Computed values

Within r2SCAN meta-GGA, chromium dinitride (P-6m2, hexagonal) is found to have an average LO phonon energy of 84 meV.
YSc3O6 (P21/m, monoclinic) was studied in r2SCAN meta-GGA, where its average LO phonon energy equals 80 meV.
Within r2SCAN+rVV10 and r2SCAN, MoO2Cl2·H2O (Pmn21, orthorhombic) is found to have an average LO phonon energy of 59 meV.
Within r2SCAN meta-GGA, CaCd2As2 (P-3m1, trigonal) is found to have an average LO phonon energy of 26 meV.
Within r2SCAN+rVV10 and r2SCAN, CsHoS2 (P63/mmc) is found to have an average LO phonon energy of 33 meV.
Within r2SCAN meta-GGA, PtTiO4 (I41md, tetragonal) is found to have an average LO phonon energy of 58 meV.
SnP2Se6 (R3, rhombohedral) was studied in r2SCAN+rVV10 and r2SCAN, where its average LO phonon energy equals 21 meV.
Within r2SCAN meta-GGA, SrAg2GeSeS3 (P1, triclinic) is found to have an average LO phonon energy of 20 meV.
La2PtO4 (Cmce, orthorhombic) was studied in r2SCAN meta-GGA, where its average LO phonon energy equals 47 meV.
Within r2SCAN+rVV10 and r2SCAN, RbSm2CuSe4 (Cmcm, orthorhombic) is found to have an average LO phonon energy of 22 meV.
beta-lithium arsenate was studied in r2SCAN meta-GGA, where its average LO phonon energy equals 87 meV.
Cs2ZnH4 (Pnma) was studied in r2SCAN meta-GGA, where its average LO phonon energy equals 46 meV.
Within r2SCAN meta-GGA, CuGa3P2Se2 (P-4m2, tetragonal) is found to have an average LO phonon energy of 37 meV.
Th2N2Te (I4/mmm, tetragonal) was studied in r2SCAN meta-GGA, where its average LO phonon energy equals 38 meV.
Zr3Pd4Bi4 (I-42m, tetragonal) was studied in r2SCAN meta-GGA, where its average LO phonon energy equals 24 meV.
Rb2Te5 (C2/m) was studied in r2SCAN+rVV10 and r2SCAN, where its average LO phonon energy equals 14 meV.